Computed values

| compound | space group | functional | remark | magnetic moment per formula unit [μB] |
|---|---|---|---|---|
| HfTiBr6 | P-31m | DFT (PBEsol) | doubtful: the k-mesh, or the interpolation on it, may be too coarse; another spin order may be lower | 0.57 |
| rhombohedral MgZn15Ti16O48 | R3 | HSEsol | - | 0.00 |
| orthorhombic UWB4 | Cmmm | DFT (r2SCAN) | other calculations of this phase find no net moment | 1.88 |
| orthorhombic Pu2NCl3 | Iba2 | r2SCAN+U | - | 0.00 |
| tetragonal Cs2FeF5 | P4/mmm | hybrid DFT (HSE06) | - | 0.00 |
| monoclinic Ba2Ca2Bi3 | C2/m | r2SCAN+rVV10 | - | 0.00 |
| monoclinic Ba7Sr8NiO16 | C2/m | DFT (r2SCAN) | the magnetic order is undecided | 2.00 |
| double perovskite Ba2InTaO6 | - | DFT (r2SCAN) | - | 0.00 |